DFT results

[PBE] tetragonal SrWS4 (space group I41/a): formation energy = -0.98 eV per atom